Computed values

crystal	space group	system	method	result
chromium vanadium telluride (CrVTe4)	C2/m	-	r2SCAN+rVV10	ΔE_hull 64 meV per atom; cohesive energy of the solid 3.52 eV/atom; DOS at the Fermi level 0.42 per eV per atom; bare linear specific-heat coefficient γb 5.94 mJ/(mol K²); density ρ 6.55 g cm⁻³; formation energy E_f calculated with spin–orbit coupling (SOC) -0.401 eV/atom
Ca2Ni3Al9 intermetallic	C2/c	-	DFT-r2SCAN	ΔE_hull 3 meV per atom; cohesive energy of the solid 4.10 eV/atom; DOS at the Fermi level 0.19 per eV per atom; bare linear specific-heat coefficient γb 6.2 mJ/(mol K²); density ρ 3.74 g cm⁻³
ordered Mg0.25Hg0.25Cd0.5Se	I-42m	-	r2SCAN+rVV10	vib. entropy (50 K) 17.8 J/(mol K); vib. entropy (100 K) 37.4 J/(mol K); vib. entropy (200 K) 65.8 J/(mol K); vib. entropy (298 K) 84.4 J/(mol K); vib. entropy (600 K) 118.4 J/(mol K); vib. entropy (1000 K) 143.8 J/(mol K)
PtRhB2	I-4m2	at 3 GPa	PBEsol+DMFT	electronic heat capacity coefficient 5.360 mJ/(mol K²)